First-principles data

## tetragonal Ti3VCo4 in P4/mmm, tetragonal
v2-sregTM results
magnetic moment per formula unit: 4.68 μB

## tetragonal Pd2AgAl in P4/mmm, tetragonal
DFT-r2SCAN results
magnetic moment per formula unit: 0.00 μB

## Th3P4-type La3S4
r2SCAN+rVV10 results
magnetic moment per formula unit: 0.00 μB

## Ba2TiMnSb4 in I-4m2
DFT-PBEsol results
remark: doubtful; another spin order may be lower
magnetic moment per formula unit: 3.06 μB

## BaS in Pm-3m
DFT-r2SCAN results
magnetic moment per formula unit: 0.00 μB

## MnPd3Cu in C2/c
DFT-r2SCAN results
magnetic moment per formula unit: 0.00 μB

## Rb2OsO4 in P63/mcm
DFT-r2SCAN results
magnetic moment per formula unit: 2.00 μB

## triclinic MgV2(PO4)2(OH)2 in P-1, triclinic
r2SCAN+U results
magnetic moment per formula unit: 0.00 μB